Within r²SCAN+U, CrBaF₅ (space group P2₁2₁2₁) is found to have a vibrational entropy S_vib at T = 50 K of 16.8 J/(mol K), a vibrational entropy S_vib at T = 100 K of 53.9 J/(mol K), a vibrational entropy S_vib at T = 200 K of 123.9 J/(mol K), a vibrational entropy S_vib at T = 298 K of 178.5 J/(mol K), a vibrational entropy S_vib at T = 600 K of 289.1 J/(mol K) and a vibrational entropy S_vib at T = 1000 K of 375.9 J/(mol K).